Calculated properties

[GGA-PBE] In2O3 in Pbcn: cell volume (20 atoms) = 257.1 Å³
[r²SCAN] CaNi2Sn2 in C2/m: cell volume (Z = 2) = 201.9 Å³
[r²SCAN] CoNi4Rh4 in I4/mmm: cell volume (18 atoms) = 220.1 Å³
[SevenNet-l3i5 (machine-learned potential)] K2CuSb in Cmcm: cell volume = 531.3 Å³, number of atoms in the cell = 16, volume per atom = 33.21 Å³